Computed values

Compound	Symmetry	System	Theory	Remark	Result
tetragonal ordered MgSe0.2S0.8	No. 139	-	DFT-r2SCAN	-	E_hull 13 meV atom⁻¹; E_coh per atom 3.91 eV per atom; density 3.00 g/cc
orthorhombic CaBe(CO3)2	No. 20	-	DFT-r2SCAN	-	net spin moment 0.00 μB/atom
HfTi3N4	Pm-3m	-	DFT-PBEsol	-	calculated energy band gap 0.00 eV
amorphous SiO2/largely crystalline HfO2 with an oxide layer of 50% Be and 50% V, at 10.9×10¹⁴ cations/cm²	-	-	r²SCAN with HSE06's opening	a learned potential made the glass; this method failed its lab check	calculated slab band gap 2.968 eV
rhombohedral Mg2AsBr	No. 166	-	DFT-HSE06	-	net spin moment 0.00 μB/atom
triclinic C8H10N14O4	No. 2	-	r²SCAN+rVV10	-	44 component of the elastic stiffness tensor in Voigt notation 9.0 GPa; 55 component of the elastic stiffness tensor in Voigt notation 8.1 GPa; 66 component of the elastic stiffness tensor in Voigt notation 7.2 GPa; 14 component of the elastic stiffness tensor in Voigt notation 2.8 GPa; 15 component of the elastic stiffness tensor in Voigt notation -3.1 GPa; 16 component of the elastic stiffness tensor in Voigt notation -4.0 GPa
monoclinic V4Pt	No. 12	-	DFT-HSE06	-	softest optical mode frequency at q = 0 (negative if unstable) 104.5 1/cm
trigonal Li2V7S8	No. 164	-	DFT-r2SCAN	-	density 3.92 g/cc; energy relative to the most stable decomposition products 40 meV atom⁻¹; E_coh per atom 4.81 eV per atom
Mg4Pt2AlSi	P-6m2	-	DFT-r2SCAN	-	ρλ along the worst axis 210 ×10⁻¹⁶ Ω m²
orthorhombic MnPt6Zn5	No. 65	-	DFT-r2SCAN	-	Mn 3d electron count per atom (filled states) 5.5; Mn 3d-band center vs. EF (occupied states) -3.22 eV; Pt 5d electron count per atom (filled states) 9.3; Pt 5d-band center vs. EF (occupied states) -3.45 eV; Zn 3d electron count per atom (filled states) 10; Zn 3d-band center vs. EF (occupied states) -7.43 eV
Mg3TeO6	R3	Te on Mg's site, site 3a at 0 0 0.21, in the growth that favours it most	r²SCAN with HSE06 band edges	further charges may be stable	formation energy with the Fermi level at midgap 1.84 eV
orthorhombic Hf2ZrCoCu2Al3	No. 38	-	DFT-r2SCAN	-	average volume of hafnium atoms by Bader partitioning 14.9 Å^3; average volume of zirconium atoms by Bader partitioning 14.7 Å^3; average volume of cobalt atoms by Bader partitioning 25.0 Å^3; average volume of copper atoms by Bader partitioning 22.1 Å^3; average volume of aluminum atoms by Bader partitioning 9.9 Å^3
orthorhombic CuBSe2	No. 33	T/K = 300	DFT-r2SCAN	-	lattice thermal conductivity κL 6.9 W m-1 K-1; lattice thermal conductivity κ_pure of isotopically pure material 7.1 W m-1 K-1; κL at 100 nm grain size 2.9 W m-1 K-1; lattice contribution to the thermal diffusivity 3.3 mm²/s; isochoric volumetric heat capacity 2.09 MJ/(m³ K); Cv-weighted anharmonic phonon linewidth as % of frequency 1.4
amorphous Ti0.61Ta0.28Nb0.06Ba0.05O2.12	-	-	r²SCAN+rVV10	a learned potential made the glass	density 5.31 g/cc
Mn3GaN	Pm-3m	-	DFT-r2SCAN	-	shear modulus μ 66.6 GPa; modulus of elasticity 165 GPa; ν 0.24; density 6.48 g/cc; incompressibility K 106 GPa; Ranganathan–Ostoja-Starzewski anisotropy index 0.21
monoclinic Pd5Si3	No. 15	-	DFT-r2SCAN	-	Pd 4d electron count per atom (filled states) 9.3; Pd 4d-band center vs. EF (occupied states) -3.94 eV; Si 3p electron count per atom (filled states) 2.7; Si 3p-band center vs. EF (occupied states) -4.44 eV